DFT results

| compound | symmetry | case | functional | remark | result |
|---|---|---|---|---|---|
| Al₂SiS | I4̄2d, no. 122 | - | DFT (PBEsol) | - | lowest q = 0 optical phonon frequency ν_opt (minus sign if imaginary) 108.8 cm^-1 |
| Zn₃As₂O₆ | Pbam, no. 55 | T/K = 300 | r2SCAN meta-GGA | - | median free path of the heat carriers 38 nm; median group speed of heat-conducting phonon modes 1.9 km s⁻¹; median relaxation time of heat-carrying phonons 16 ps |
| BaAu₂SbAs | P2₁/m, no. 11 | - | r²SCAN+rVV10 | - | unscreened free-electron (Drude) plasma energy 3.73 eV; lowest unscreened intraband plasma energy over electric-field directions 2.50 eV; energy of the lowest-lying plasmon 11.70 eV; fraction of incident sunlight absorbed by an opaque specimen 48 %; visible light transmittance of a 10 nm film 35 %; bandwidth of hyperbolic dispersion 0.00 eV |
| Mg₅Rh₆In | Immm, no. 71 | - | r2SCAN meta-GGA | metallic, and in good metals electrons carry most of the heat | B/G 1.95; speed of longitudinal sound waves 5.39 km s⁻¹; transverse sound velocity 2.98 km s⁻¹; Debye sound velocity v_D 3.32 km s⁻¹; θ_Debye 400 K; amorphous limit of the lattice thermal conductivity 1.0 W/(m K) |
| BaCoTeO₆ | C2, no. 5 | - | r²SCAN+U and HSE06 | - | elastic modulus c46 -18.2 GPa |
| AuSn₃Sb | P2₁/c, no. 14 | (001) surface, film thickness 5.9 Å | r²SCAN+rVV10 | - | vacuum work function 4.27 eV |
| CsRb2KS2 | P-4m2 | +2.4% uniaxial strain along [100] | rev-vdW-DF2 | - | volume 39.0 Å³ per atom |
| LaGa₆Al | P4/mmm, no. 123 | neutral V(Al), simulation box of 32 atoms | DFT (PBEsol) | - | average DOS within approximately ±0.4 eV of the Fermi level 0.370 states/eV per atom |
| LiAc₂RuO₆ | P2₁/c, no. 14 | 99Ru Mössbauer spectroscopy | r2SCAN meta-GGA | - | δ_IS (Ru, rel. to Ru metal) 0.11 mm/s |
| BaLa₂O₄ | Fd3̄m, no. 227 | Oᵢ | r²SCAN with HSE06 band edges | - | zero-phonon transition energy for hole capture by the q = -1 defect 2.57 eV; Franck-Condon shift d_FC for capture of a hole by a center of charge -1 2.14 eV; ⟨ħω⟩ (h⁺ capture, initial q = -1) 25 meV; Huang–Rhys factor S (lower bound, hole capture, q = -1) 84.4; classical barrier ΔE_b for non-radiative hole capture in the -1 charge state 0.02 eV |
| V₆CrSi | Pm3̄, no. 200 | - | r2SCAN meta-GGA | - | elastic modulus c11 341 GPa; elastic modulus c12 109 GPa; elastic modulus c44 95.4 GPa |
| FePd6Au5 | Cmmm | - | r2SCAN meta-GGA | - | volume 15.8 Å³ per atom |